DFT results

1. Y4Mg3Au in P4/mmm: r2SCAN resistivity times mean free path along worst axis 21.0 ×10⁻¹⁶ Ω m², spin polarisation of current -11 %
2. Ba2Au2In3 in C2/m: r2SCAN resistivity times mean free path along worst axis 29.2 ×10⁻¹⁶ Ω m²
3. HoPt in Pnma: r2SCAN resistivity times mean free path along worst axis 23.3 ×10⁻¹⁶ Ω m²
4. ordered PtTe1.5S0.5 in C2/m: r2SCAN+rVV10 resistivity times mean free path along worst axis 85.3 ×10⁻¹⁶ Ω m²
5. La3TaPd12 in P4/mmm: r2SCAN resistivity times mean free path along worst axis 55.7 ×10⁻¹⁶ Ω m²
6. NbWPd in P4/nmm: r2SCAN resistivity times mean free path along worst axis 17.2 ×10⁻¹⁶ Ω m²
7. Ba2Pd3In6 in P-62m: r2SCAN resistivity times mean free path along worst axis 25.7 ×10⁻¹⁶ Ω m²
8. CaLaPdZn in Amm2: r2SCAN resistivity times mean free path along worst axis 19.5 ×10⁻¹⁶ Ω m²
9. U5Mo10B24 in Pmmn: r2SCAN resistivity times mean free path along worst axis 110 ×10⁻¹⁶ Ω m²
10. LaAg3Ga2 in Cmmm: r2SCAN resistivity times mean free path along worst axis 16.4 ×10⁻¹⁶ Ω m²
11. YMoON2 in P1: r2SCAN resistivity times mean free path along worst axis 57.4 ×10⁻¹⁶ Ω m²
12. Pt4AuZn5 in P4/mmm: r2SCAN resistivity times mean free path along worst axis 12.9 ×10⁻¹⁶ Ω m²
13. V3Mo7 in C2/m: r2SCAN resistivity times mean free path along worst axis 8.82 ×10⁻¹⁶ Ω m²
14. V5AlC2 in Immm: r2SCAN resistivity times mean free path along worst axis 25.2 ×10⁻¹⁶ Ω m²
15. TiVCu in P4/nmm: r2SCAN resistivity times mean free path along worst axis 38.0 ×10⁻¹⁶ Ω m²
16. Ta4CoB in P4/mcc: r2SCAN resistivity times mean free path along worst axis 19.1 ×10⁻¹⁶ Ω m²
17. YAl11 in I4_1/amd: r2SCAN resistivity times mean free path along worst axis 14.5 ×10⁻¹⁶ Ω m²
18. LaPd4CuSn2 in R-3m: r2SCAN resistivity times mean free path along worst axis 30.0 ×10⁻¹⁶ Ω m²
19. BaSrMgRh in R3m: r2SCAN+rVV10 resistivity times mean free path along worst axis 29.8 ×10⁻¹⁶ Ω m², spin polarisation of current -8 %
20. La3Ag4Au4 in Immm: r2SCAN resistivity times mean free path along worst axis 23.1 ×10⁻¹⁶ Ω m²
21. Mg2ZnGa in P4/mmm: r2SCAN resistivity times mean free path along worst axis 8.64 ×10⁻¹⁶ Ω m²
22. SrNi3 in Pmmn: r2SCAN resistivity times mean free path along worst axis 117 ×10⁻¹⁶ Ω m², spin polarisation of current 53 %
23. V2Ru3 in I4/mmm: r2SCAN resistivity times mean free path along worst axis 28.7 ×10⁻¹⁶ Ω m²
24. Ti2IrIn in P4/mmm: r2SCAN resistivity times mean free path along worst axis 31.4 ×10⁻¹⁶ Ω m²